Formula, Symmetry, Functional, Result
ZnBeS2, P-4m2, r2SCAN meta-GGA, powder SHG coefficient 4.22 pm/V; maximum SHG coefficient d for parallel pump and harmonic polarizations 5.77 pm/V; Miller's ratio 0.057 pm/V
Ag2GaAlO4, I-4, r2SCAN meta-GGA, powder SHG coefficient 20.9 pm/V; maximum SHG coefficient d for parallel pump and harmonic polarizations 28.5 pm/V; Miller's ratio 0.630 pm/V
ordered Mg0.5Zn0.5O, "Pna21, orthorhombic", r2SCAN meta-GGA, powder SHG coefficient 2.48 pm/V; maximum SHG coefficient d for parallel pump and harmonic polarizations 5.64 pm/V; Miller's ratio 0.184 pm/V
ordered In0.75Al0.25P, "P-43m, cubic", r2SCAN meta-GGA, powder SHG coefficient 38.9 pm/V; maximum SHG coefficient d for parallel pump and harmonic polarizations 53.2 pm/V; refractive index (RI) 2.987; Miller's ratio 0.078 pm/V
GeTa2O6, "Cc, monoclinic", r2SCAN meta-GGA, powder SHG coefficient 3.65 pm/V; maximum SHG coefficient d for parallel pump and harmonic polarizations 8.54 pm/V; Miller's ratio 0.047 pm/V
Ag2WS4, P-42m, r2SCAN meta-GGA, powder SHG coefficient 3.96 pm/V; maximum SHG coefficient d for parallel pump and harmonic polarizations 5.41 pm/V; Miller's ratio 0.063 pm/V
BaSe3, "P-421m, tetragonal", r2SCAN meta-GGA, powder SHG coefficient 6.27 pm/V; maximum SHG coefficient d for parallel pump and harmonic polarizations 8.57 pm/V; Miller's ratio 0.026 pm/V
Sr4OI6, P63mc, r2SCAN meta-GGA, powder SHG coefficient 1.01 pm/V; maximum SHG coefficient d for parallel pump and harmonic polarizations 1.10 pm/V; Miller's ratio 0.041 pm/V
ordered Hf0.5Zr0.5O2, "P-4m2, tetragonal", r2SCAN meta-GGA, powder SHG coefficient 0.86 pm/V; maximum SHG coefficient d for parallel pump and harmonic polarizations 1.17 pm/V; Miller's ratio 0.014 pm/V
α-quartz-type GaAsO4, "P3121, trigonal", r2SCAN meta-GGA, powder SHG coefficient 1.09 pm/V; maximum SHG coefficient d for parallel pump and harmonic polarizations 1.58 pm/V; Miller's ratio 0.155 pm/V
Na2C2O4N8·3H2O, "C2, monoclinic", r2SCAN meta-GGA, powder SHG coefficient 2.06 pm/V; maximum SHG coefficient d for parallel pump and harmonic polarizations 3.28 pm/V; Miller's ratio 0.321 pm/V
C8H4O4Sn, "C2, monoclinic", r2SCAN meta-GGA, powder SHG coefficient 2.39 pm/V; maximum SHG coefficient d for parallel pump and harmonic polarizations 3.99 pm/V; Miller's ratio 0.183 pm/V
Ti3Sn2O10, "Cmm2, orthorhombic", r2SCAN meta-GGA, powder SHG coefficient 1.06 pm/V; maximum SHG coefficient d for parallel pump and harmonic polarizations 1.69 pm/V; Miller's ratio 0.011 pm/V
chalcopyrite CuGaS2, "I-42d, tetragonal", r2SCAN meta-GGA, powder SHG coefficient 12.2 pm/V; maximum SHG coefficient d for parallel pump and harmonic polarizations 16.6 pm/V; Miller's ratio 0.046 pm/V
Ca2GaAlO5, "Ima2, orthorhombic", r2SCAN meta-GGA, powder SHG coefficient 0.73 pm/V; maximum SHG coefficient d for parallel pump and harmonic polarizations 1.16 pm/V; Miller's ratio 0.051 pm/V
SiC, "P3m1, trigonal", r2SCAN meta-GGA, powder SHG coefficient 6.59 pm/V; maximum SHG coefficient d for parallel pump and harmonic polarizations 9.45 pm/V; Miller's ratio 0.038 pm/V
SiPN3, "P21, monoclinic", r2SCAN meta-GGA, powder SHG coefficient 1.70 pm/V; maximum SHG coefficient d for parallel pump and harmonic polarizations 2.23 pm/V; Miller's ratio 0.067 pm/V